Within DFT (r2SCAN), MgMn5Se6 [C2/m] is found to have a u_rms(Mg) along a at 298 K of 0.109 angstrom, a r.m.s. amplitude of vibration of magnesium parallel to the b axis at 298 K of 0.109 angstrom, a r.m.s. amplitude of thermal vibration of Mg along the c-axis at T = 298 K of 0.109 angstrom, a u_rms(Mn) along a at 298 K of 0.112 angstrom, a r.m.s. amplitude of vibration of manganese parallel to the b axis at 298 K of 0.115 angstrom and a r.m.s. amplitude of thermal vibration of Mn along the c-axis at T = 298 K of 0.113 angstrom.
Within DFT (r2SCAN), AgSrAs [P6̄2m, no. 189] is found to have a r.m.s. amplitude of thermal vibration of Sr along the c-axis at T = 298 K of 0.094 angstrom, an rms displacement of Sr perpendicular to c at 298 K of 0.093 angstrom, a r.m.s. amplitude of thermal vibration of Ag along the c-axis at T = 298 K of 0.134 angstrom, an rms displacement of Ag perpendicular to c at 298 K of 0.133 angstrom, a r.m.s. amplitude of thermal vibration of As along the c-axis at T = 298 K of 0.094 angstrom and an rms displacement of As perpendicular to c at 298 K of 0.092 angstrom.
Within r2SCAN+rVV10, Sn₂Sb₂Se₅ [P3̄m1, no. 164] is found to have a r.m.s. amplitude of thermal vibration of Sn along the c-axis at T = 298 K of 0.147 angstrom, an rms displacement of Sn perpendicular to c at 298 K of 0.112 angstrom, a r.m.s. amplitude of thermal vibration of Sb along the c-axis at T = 298 K of 0.157 angstrom, an rms displacement of Sb perpendicular to c at 298 K of 0.128 angstrom, a r.m.s. amplitude of thermal vibration of Se along the c-axis at T = 298 K of 0.130 angstrom and an rms displacement of Se perpendicular to c at 298 K of 0.103 angstrom.
Within r2SCAN+U, Fe(SeO3)F [P21/c] is found to have a u_rms(O) along a at 298 K of 0.107 angstrom, a r.m.s. amplitude of vibration of oxygen parallel to the b axis at 298 K of 0.113 angstrom, a r.m.s. amplitude of thermal vibration of O along the c-axis at T = 298 K of 0.095 angstrom, a u_rms(F) along a at 298 K of 0.092 angstrom, a r.m.s. amplitude of vibration of fluorine parallel to the b axis at 298 K of 0.101 angstrom and a r.m.s. amplitude of thermal vibration of F along the c-axis at T = 298 K of 0.112 angstrom.